Q: What does r2SCAN give for the gallium aluminum nitride GaAl$_2$N$_3$ (Immm, no. 71) (+0.75% biaxial strain in the (010) plane)?
A: The volume per atom is 8.7 A^3/atom.

Q: What does r2SCAN give for the Sc-Zr-Ga compound Sc$_3$ZrGa$_{12}$ (P4/mmm, no. 123)?
A: The interband ε$_2$ at 3 eV is 16 and the interband ε$_2$ at 5 eV is 11.

Task: estimate the r²SCAN+rVV10 result for C12H12AlCl2N (P2_1).
Answer: elastic tensor component C$_{11}$ 12.6 GPa, elastic tensor component C$_{12}$ 8.5 GPa, elastic tensor component C$_{13}$ 10.0 GPa, elastic tensor component C$_{22}$ 12.8 GPa, elastic tensor component C$_{23}$ 10.4 GPa and elastic tensor component C$_{33}$ 20.3 GPa

Task: estimate the r2SCAN result for the Y-Fe-Co compound YFe$_7$Co$_5$ (Imm2, no. 44).
Answer: Fermi-level DOS projected onto Y 4d orbitals (per eV per Y atom) 0.40, Fermi-level DOS projected onto Fe 3d orbitals (per eV per Fe atom) 0.52 and Fermi-level DOS projected onto Co 3d orbitals (per eV per Co atom) 0.57

Q: What does r²SCAN+rVV10 give for MoP(10$\bar{1}$0)/BAs(110) (remark: this method failed a lab check: work of separation)?
A: The work of separation is 1.99 J m⁻².

Task: estimate the r²SCAN+rVV10 result for a-Si$_{27.4}$Al$_{14.1}$O$_{23.4}$N$_{35.1}$ (remark: a learned potential made the glass).
Answer: constant-volume specific heat (harmonic approximation, 100 K) 0.191 J/(g K), constant-volume specific heat (harmonic approximation, 150 K) 0.349 J/(g K), constant-volume specific heat (harmonic approximation, 200 K) 0.493 J/(g K), constant-volume specific heat (harmonic approximation, 250 K) 0.618 J/(g K), constant-volume specific heat (harmonic approximation, 300 K) 0.722 J/(g K) and constant-volume specific heat (harmonic approximation, 400 K) 0.875 J/(g K)

Q: What does r²SCAN+rVV10 with HSE06 band edges give for a ScGe(111) contact on hexagonal CdS(10$\bar{1}$0) (remark: this method failed a lab check: a barrier's change between two metals on one substrate)?
A: The Schottky barrier to the conduction band is 0.30 eV and the Schottky barrier to the valence band is 1.89 eV.

Task: estimate the r²SCAN+rVV10 result for a (001) slab of cesium lithium oxide CsLiO (Pnma, no. 62).
Answer: surface electron affinity E$_{ea}$ calculated with a semilocal XC functional -0.62 eV and surface ionisation energy I at the semilocal level 2.06 eV